Simulation summary

[r²SCAN+rVV10] face-centered cubic Al(110) deposited on rhombohedral CaGa2As2(11-20): d_min (film–substrate) = 2.50 Å, interfacial dipole shift = 0.594 eV
[r²SCAN+rVV10] cubic V3Sb(110) deposited on PbFCl-type LaSF(001): d_min (film–substrate) = 2.23 Å, interfacial dipole shift = -0.734 eV
[r²SCAN+rVV10] hexagonal Ru(10-11) deposited on zinc-blende BN(110): d_min (film–substrate) = 2.03 Å, interfacial dipole shift = -0.229 eV
[r²SCAN+rVV10] Pn-3m SiC2N4(110) on F-43m GaAs(110): d_min (film–substrate) = 1.93 Å
[r²SCAN+rVV10] P4/mmm TaRu(111) on Pnma BaCu2S2(100): d_min (film–substrate) = 2.34 Å, interfacial dipole shift = 0.348 eV
[r²SCAN+rVV10] SiO2(100) [P4_12_12] deposited on orthorhombic La3TaO7(110): d_min (film–substrate) = 1.60 Å
[r²SCAN+rVV10] monoclinic CuAl(001) deposited on emplectite BiCuS2(001): d_min (film–substrate) = 2.24 Å
[r²SCAN+rVV10] cubic YMg(100) deposited on hexagonal GaN(11-20): d_min (film–substrate) = 2.15 Å, interfacial dipole shift = -1.63 eV
[r²SCAN+rVV10] hexagonal WN(10-10) deposited on cubic CdS(110): d_min (film–substrate) = 2.41 Å, interfacial dipole shift = 0.26 eV
[r²SCAN+rVV10] cubic CaS(100) deposited on orthorhombic SrBi2Ta2O9(100): d_min (film–substrate) = 2.27 Å
[r²SCAN+rVV10] hexagonal ZrB2(0001) deposited on hexagonal Li3P(0001): d_min (film–substrate) = 2.02 Å, interfacial dipole shift = 3.17 eV
[r²SCAN+rVV10] hexagonal C(0001) deposited on γ-Ca2GeO4(100): d_min (film–substrate) = 2.82 Å, interfacial dipole shift = 0.000379 eV